DFT results

Sr3Ni2Cu4P6 [#71] was studied in r2SCAN, where its bare conduction-electron plasma energy Ep equals 3.70 eV, its lowest bare plasma energy over all polarisations equals 3.17 eV, its lowest plasmon energy equals 16.02 eV, its negative of the ratio of the real to the imaginary part of the permittivity at 633 nm equals 0.27, its solar absorptance of an opaque sample equals 48 % and its visible transmittance T_vis at a film thickness of 10 nm equals 56 %.
Within r2SCAN, DyZn [#221] is found to have a bare conduction-electron plasma energy Ep of 4.29 eV, a lowest plasmon energy of 12.96 eV, a solar absorptance of an opaque sample of 47 %, a visible transmittance T_vis at a film thickness of 10 nm of 25 % and an absorptive part ε2 of the interband dielectric function averaged from 800 to 2500 nm of 18.
Within r2SCAN, Sr3Au4Al4 [#217] is found to have a bare conduction-electron plasma energy Ep of 3.18 eV, a lowest plasmon energy of 11.04 eV, a negative of the ratio of the real to the imaginary part of the permittivity at 633 nm of 0.34, a solar absorptance of an opaque sample of 39 %, a visible transmittance T_vis at a film thickness of 10 nm of 29 % and an absorptive part ε2 of the interband dielectric function averaged from 800 to 2500 nm of 37.
In3Se [R-3m] was studied in r2SCAN+rVV10, where its bare conduction-electron plasma energy Ep equals 5.85 eV, its lowest bare plasma energy over all polarisations equals 5.77 eV, its lowest plasmon energy equals 12.66 eV, its negative of the ratio of the real to the imaginary part of the permittivity at 633 nm equals 0.36, its solar absorptance of an opaque sample equals 33 % and its visible transmittance T_vis at a film thickness of 10 nm equals 16 %.
Au3In [#139] was studied in r2SCAN, where its bare conduction-electron plasma energy Ep equals 8.19 eV, its lowest bare plasma energy over all polarisations equals 7.56 eV, its negative of the ratio of the real to the imaginary part of the permittivity at 633 nm equals 1.4, its solar absorptance of an opaque sample equals 21 %, its visible transmittance T_vis at a film thickness of 10 nm equals 30 % and its width of the energy range where the principal components of Re ε differ in sign equals 0.00 eV.
MgPd2Zn10 [#69] was studied in r2SCAN, where its bare conduction-electron plasma energy Ep equals 5.97 eV, its lowest bare plasma energy over all polarisations equals 5.82 eV, its lowest plasmon energy equals 11.51 eV, its negative of the ratio of the real to the imaginary part of the permittivity at 633 nm equals 1.1, its solar absorptance of an opaque sample equals 22 % and its visible transmittance T_vis at a film thickness of 10 nm equals 20 %.
Sr2LaIn [#99] was studied in r2SCAN, where its bare conduction-electron plasma energy Ep equals 2.37 eV, its lowest bare plasma energy over all polarisations equals 1.30 eV, its lowest plasmon energy equals 9.30 eV, its negative of the ratio of the real to the imaginary part of the permittivity at 633 nm equals 0.58, its solar absorptance of an opaque sample equals 42 % and its visible transmittance T_vis at a film thickness of 10 nm equals 40 %.
Within r2SCAN, Nb3Rh2Pt [#123] is found to have a bare conduction-electron plasma energy Ep of 6.67 eV, a lowest bare plasma energy over all polarisations of 6.09 eV, a lowest plasmon energy of 12.31 eV, a negative of the ratio of the real to the imaginary part of the permittivity at 633 nm of 0.12, a solar absorptance of an opaque sample of 34 % and a visible transmittance T_vis at a film thickness of 10 nm of 13 %.
Within r2SCAN, Zr5H8 [I4/m] is found to have a bare conduction-electron plasma energy Ep of 3.35 eV, a lowest bare plasma energy over all polarisations of 3.20 eV, a lowest plasmon energy of 18.13 eV, a negative of the ratio of the real to the imaginary part of the permittivity at 633 nm of 0.02, a solar absorptance of an opaque sample of 47 % and a visible transmittance T_vis at a film thickness of 10 nm of 31 %.
Within r2SCAN, HfZrIn [#107] is found to have a bare conduction-electron plasma energy Ep of 3.77 eV, a lowest bare plasma energy over all polarisations of 1.61 eV, a lowest plasmon energy of 14.83 eV, a solar absorptance of an opaque sample of 45 %, a visible transmittance T_vis at a film thickness of 10 nm of 20 % and a width of the energy range where the principal components of Re ε differ in sign of 0.09 eV.
Within r2SCAN, CaPt2InSn [#11] is found to have a bare conduction-electron plasma energy Ep of 4.46 eV, a lowest bare plasma energy over all polarisations of 3.64 eV, a lowest plasmon energy of 12.04 eV, a negative of the ratio of the real to the imaginary part of the permittivity at 633 nm of 0.73, a solar absorptance of an opaque sample of 34 % and a visible transmittance T_vis at a film thickness of 10 nm of 32 %.
Within r2SCAN, CrRhPt2 [I4/mmm] is found to have a bare conduction-electron plasma energy Ep of 5.01 eV, a lowest bare plasma energy over all polarisations of 4.30 eV, a negative of the ratio of the real to the imaginary part of the permittivity at 633 nm of 0.53, a solar absorptance of an opaque sample of 29 %, a visible transmittance T_vis at a film thickness of 10 nm of 17 % and a width of the energy range where the principal components of Re ε differ in sign of 0.00 eV.
Within r2SCAN, LaNbIr2Al [I-4m2] is found to have a bare conduction-electron plasma energy Ep of 3.38 eV, a lowest bare plasma energy over all polarisations of 2.89 eV, a lowest plasmon energy of 14.88 eV, a solar absorptance of an opaque sample of 45 %, a visible transmittance T_vis at a film thickness of 10 nm of 26 % and a width of the energy range where the principal components of Re ε differ in sign of 0.00 eV.
YScAgAu [#216] was studied in r2SCAN, where its bare conduction-electron plasma energy Ep equals 4.45 eV, its lowest plasmon energy equals 11.68 eV, its negative of the ratio of the real to the imaginary part of the permittivity at 633 nm equals 0.70, its solar absorptance of an opaque sample equals 40 %, its visible transmittance T_vis at a film thickness of 10 nm equals 57 % and its absorptive part ε2 of the interband dielectric function averaged from 800 to 2500 nm equals 26.
Within r2SCAN, Cu [#191] is found to have a bare conduction-electron plasma energy Ep of 8.36 eV, a lowest plasmon energy of 4.50 eV, a transparency window width above the plasmon energy of 0.00 eV, a negative of the ratio of the real to the imaginary part of the permittivity at 633 nm of 0.88, a solar absorptance of an opaque sample of 21 % and a visible transmittance T_vis at a film thickness of 10 nm of 31 %. In experiments on Cu (Fm-3m), the plasma energy is 8.76 eV (Drude fit to optical data).
LaRhPdAs2 [#129] was studied in r2SCAN, where its bare conduction-electron plasma energy Ep equals 4.09 eV, its lowest bare plasma energy over all polarisations equals 2.71 eV, its lowest plasmon energy equals 15.73 eV, its negative of the ratio of the real to the imaginary part of the permittivity at 633 nm equals 0.04, its solar absorptance of an opaque sample equals 47 % and its visible transmittance T_vis at a film thickness of 10 nm equals 43 %.